Calculated properties

| crystal | symmetry | case | method | remark | result |
|---|---|---|---|---|---|
| orthorhombic Mo6Nb5Zr | Immm | - | r²SCAN | - | energy of formation -0.08 eV/atom |
| tetragonal CeOF2 | P4/mmm | - | HSE | - | calculated band gap 3.69 eV |
| tetragonal AlGaAg2S4 | I-4 | - | r²SCAN | - | bulk modulus 69 GPa |
| zinc-blende ZnSe | - | selenium-vacancy-assisted migration of selenium-site chlorine, q = +1 | RPA+ on HSE06's orbitals | this method missed its lab check | migration barrier (in all three dimensions) 2.41 eV |